- Ba2ScO3Cl (P4/nmm): PBEsol static dielectric constant 18.0
- MgBaSe2 (#63): r2SCAN formation energy per atom -1.91 eV per atom
- polar orthorhombic hafnium oxide (#29), point defect Mg_Hf: PBE0 (remark: the host may rearrange around Mg_Hf(0)) metastable (1−/0) level relative to the valence band maximum 1.55 eV
- GeP7 (#14): HSE06 calculated Eg^dir 1.47 eV, calculated band gap including spin-orbit coupling 1.12 eV